Task: estimate the PBE+U result for tetragonal C4 Gd1 Ir4 (P4$_2$/n) (remark: another spin order may be lower).
Answer: net moment per formula unit 7.03 μB

Q: What does r²SCAN give for cubic Co1 Pt7 (Fm$\bar{3}$m) (remark: doubtful)?
A: The M$_{tot}$ per f.u. is 4.37 μB.

Q: What does r²SCAN give for orthorhombic Ge2 Zr1 (Cmcm)?
A: The net moment is 0.00 μB/formula unit.

Task: estimate the r²SCAN result for Li28Zr17N32 (Cm).
Answer: total spin moment 0.00 μB per formula unit

Task: estimate the r²SCAN result for tetragonal As2 Pr1 Rh2 (P4/nmm) (remark: 4f moments left out).
Answer: net magnetic moment 0.00 μB per formula unit

Task: estimate the r²SCAN result for orthorhombic Fe1 N4 Sr1 Zr2 (Cmcm).
Answer: total magnetic moment per formula unit 0.00 μB

Task: estimate the r²SCAN result for Sc4GeN3 (P63/mmc).
Answer: magnetic moment 0.00 μB/formula unit

Q: What does rev-vdW-DF2 give for beta-NaFeO$_2$ (remark: in its own antiferromagnetic order)?
A: The magnetic moment is 0.00 μB per formula unit.

Task: estimate the r²SCAN result for orthorhombic B4 Mn3 Mo3 (Amm2) (remark: the magnetic order is undecided).
Answer: total spin moment 0.00 μB/formula unit

Q: What does r²SCAN give for tetragonal Ca2 H5 Na1 Pd1 (I4/mcm)?
A: The total spin moment is 0.00 μB per formula unit.

Q: What does AM05+SOC give for MnPd3 (P63/mmc)?
A: The total spin moment is 4.79 μB per formula unit.

Q: What does HSEsol give for orthorhombic As1 K1 Na2 (Pmmn)?
A: The net magnetic moment is 0.00 μB per formula unit.

Task: estimate the LAK result for monoclinic Nb1 O4 Ru1 (P2$_1$/c) (remark: other calculations of this phase find no net moment).
Answer: total spin moment per formula unit 1.00 μB

Q: What does HSEsol give for tetragonal Cs2 Se5 Si2 (I$\bar{4}$2m)?
A: The net magnetic moment is 0.00 μB/formula unit.

Q: What does PBE0 give for trigonal La1 O6 Os1 Sb1 (P312) (remark: another spin order may be lower)?
A: The net magnetic moment is 2.00 μB per formula unit.

Task: estimate the r²SCAN result for tetragonal As1 Gd1 Ti1 (I4/mmm).
Answer: net moment per formula unit 0.00 μB

Task: estimate the r²SCAN result for hexagonal Ir3 Zr5 (P6$_3$/mcm).
Answer: magnetic moment per formula unit 0.00 μB

Task: estimate the r²SCAN result for Ca6Sn2O (Fm-3m).
Answer: total magnetic moment 0.00 μB/formula unit

Q: What does HSE06 give for rhombohedral Mo3 Pd1 Se8 (R$\bar{3}$) (remark: another spin order may be lower)?
A: The magnetic moment is 4.01 μB per formula unit.

Q: What does r2SCAN+D4 give for hexagonal S3 Se1 W2 (P$\bar{6}$m2)?
A: The magnetic moment is 0.00 μB/formula unit.

Q: What does GGA-PBEsol give for orthorhombic O5 V1 W1 (Amm2) (remark: another spin order may be lower)?
A: The net magnetic moment is 0.75 μB per formula unit.

Q: What does GGA-PBEsol give for hexagonal Cr1 Ir6 Mn1 (P$\bar{6}$m2)?
A: The M$_{tot}$ per f.u. is 2.18 μB.

Task: estimate the GGA-PBE result for rhombohedral Ca3 O12 Ru2 Sc2 Sr1 (R3) (remark: doubtful; another spin order may be lower).
Answer: total magnetic moment 6.00 μB/formula unit

Task: estimate the r2SCAN+rVV10 result for hexagonal Ca1 Hg3 (P6$_3$/mmc).
Answer: magnetic moment per formula unit 0.00 μB

Q: What does r2SCAN+rVV10 give for orthorhombic Ga3 In1 S6 (Pnma)?
A: The net moment per formula unit is 0.00 μB.

Task: estimate the GGA-PBEsol result for Co2Pt2VGe (P-6m2) (remark: doubtful; another spin order may be lower).
Answer: net magnetic moment 1.79 μB per formula unit

Q: What does v2-sregTM give for orthorhombic Fe3 Pt3 Ti2 (Pmmm) (remark: doubtful)?
A: The net magnetic moment is 5.57 μB/formula unit.

Task: estimate the r2SCAN+rVV10 result for tetragonal C1 N1 Pd1 Rb1 (P4mm).
Answer: net magnetic moment 0.00 μB per formula unit

Task: estimate the r²SCAN result for orthorhombic C1 Mo2 (Pnnm).
Answer: magnetic moment per formula unit 0.00 μB

Task: estimate the r²SCAN result for monoclinic Ge1 K1 La1 Se4 (P2$_1$).
Answer: total magnetic moment per formula unit 0.00 μB

Q: What does r2SCAN+rVV10 give for CsNa2BP2 (I4/mmm)?
A: The net moment is 0.00 μB/formula unit.

Task: estimate the r²SCAN result for monoclinic Al1 O5 Sc1 Ti1 (C2/c).
Answer: M$_{tot}$ per f.u. 0.00 μB